{"compound": "LiMn2S4", "space_group": "Fd-3m", "method": "AM05", "unit cell volume (Z = 8) [Å³]": 919.5}
{"compound": "AgAuSn8", "space_group": "C222", "method": "optB88-vdW", "unit cell volume (20 atoms) [Å³]": 529.2}
{"compound": "In4AlAs2Sb3", "space_group": "Imm2", "method": "DFT-PBEsol", "unit cell volume (20 atoms) [Å³]": 616.4}
{"compound": "KNiPO4·3H2O", "space_group": "P3", "method": "r2SCAN+U+rVV10", "unit cell volume (Z = 1) [Å³]": 137.3, "volume per atom [Å³]": 8.580}
{"compound": "NaY2S3", "space_group": "C2/m", "method": "DFT-r2SCAN", "unit cell volume [Å³]": 518.6, "number of formula units Z": 4}
{"compound": "F3FeNiO", "space_group": "P-1", "method": "r2SCAN+rVV10", "unit cell volume [Å³]": 128.9, "number of atoms in the cell": 12}
{"compound": "Co4PtCu", "space_group": "P-6", "method": "PET-OMat-S (machine-learned potential)", "unit cell volume [Å³]": 71.45, "number of formula units Z": 1}
{"compound": "O5SbTa", "space_group": "I4mm", "method": "PW91", "unit cell volume [Å³]": 267.7, "number of atoms in the cell": 14}
{"compound": "trizinc dinitride", "space_group": "I4/mmm", "method": "MACE-MPA-0 (machine-learned potential)", "unit cell volume (10 atoms) [Å³]": 119.7}
{"compound": "Co3InMn2", "space_group": "P-3m1", "method": "DFT-PBEsol", "unit cell volume [Å³]": 145.9, "number of atoms in the cell": 12}
{"compound": "CaS4Zn3", "space_group": "Amm2", "method": "r2SCAN-L", "unit cell volume [Å³]": 353.5, "number of atoms in the cell": 16}
{"compound": "C2KNa", "space_group": "Pnma", "method": "DFT-HSE06", "unit cell volume [Å³]": 309.1, "number of formula units Z": 4}
{"compound": "15R-zinc monosulfide", "method": "PBE+D3", "unit cell volume (hexagonal axes) [Å³]": 596.0, "number of atoms in the cell": 30, "volume per atom [Å³]": 19.87}
{"compound": "zinc aluminum telluride", "space_group": "P-42m", "method": "DFT-r2SCAN", "unit cell volume [Å³]": 215.6, "number of atoms in the cell": 7}
{"compound": "NaMgAs", "space_group": "F-43m", "method": "DFT-PBEsol", "unit cell volume [Å³]": 273.6, "number of atoms in the cell": 12}
{"compound": "O7TcY3", "space_group": "Amm2", "method": "DFT-r2SCAN", "unit cell volume [Å³]": 566.7, "number of atoms in the cell": 44}
{"compound": "lithium strontium hexafluoroaluminate", "space_group": "P-31c", "method": "LAK", "unit cell volume (18 atoms) [Å³]": 228.2}
{"compound": "Ag4Ca4Cl3ITe4", "space_group": "Cm", "method": "r2SCAN+D3(BJ)", "unit cell volume [Å³]": 907.4, "number of atoms in the cell": 32}
{"compound": "Lu3S4", "space_group": "I-43d", "method": "MACE-MPA-0 (machine-learned potential)", "unit cell volume (28 atoms) [Å³]": 540.3}
{"compound": "Cs2FeNiO4", "space_group": "Cm", "method": "r2SCAN+rVV10", "unit cell volume [Å³]": 283.0, "number of formula units Z": 2, "volume per atom [Å³]": 17.69}
{"compound": "Nb3Ta", "space_group": "P4/nmm", "method": "r2SCAN+rVV10+SOC", "unit cell volume (8 atoms) [Å³]": 142.9}
{"compound": "Mg4Se3Te", "space_group": "P-43m", "method": "DFT-HSE06", "unit cell volume [Å³]": 224.6, "number of formula units Z": 1}
{"compound": "Al5As3GaP3", "space_group": "P3m1", "method": "PET-OMat-S (machine-learned potential)", "unit cell volume [Å³]": 266.3, "number of atoms in the cell": 12}
{"compound": "ZnGePAs", "space_group": "R3m", "method": "DFT-PBEsol", "unit cell volume (hexagonal axes) [Å³]": 253.5, "number of atoms in the cell": 12}
{"compound": "molybdenum sulfoselenide", "space_group": "P-3m1", "method": "HSE06+D3", "unit cell volume [Å³]": 107.2, "number of atoms in the cell": 6}
{"compound": "Ba3Mg2Sr", "space_group": "P4mm", "method": "DFT-r2SCAN", "unit cell volume (6 atoms) [Å³]": 293.7}
{"compound": "Li6P2SeTe7", "space_group": "Pm", "method": "BLYP", "unit cell volume [Å³]": 509.2, "number of formula units Z": 1, "volume per atom [Å³]": 31.83}
{"compound": "I6Rb2Se", "space_group": "Fm-3m", "method": "HSEsol", "unit cell volume (36 atoms) [Å³]": 1433, "volume per atom [Å³]": 39.81}
{"compound": "Ge2SnZr", "space_group": "C2/m", "method": "DFT-r2SCAN", "unit cell volume (160 atoms) [Å³]": 3338, "volume per atom [Å³]": 20.86}
{"compound": "Fe2Pt3Pd3", "space_group": "P4mm", "method": "DFT-PBEsol", "unit cell volume (Z = 1) [Å³]": 113.2}
{"compound": "majindeite (Mg2Mo3O8)", "method": "r2SCAN+U+rVV10", "unit cell volume (Z = 2) [Å³]": 282.9}
{"compound": "Hg4SSe3", "space_group": "P-43m", "method": "Stillinger-Weber (force field)", "unit cell volume [Å³]": 218.8, "number of atoms in the cell": 8, "volume per atom [Å³]": 27.35}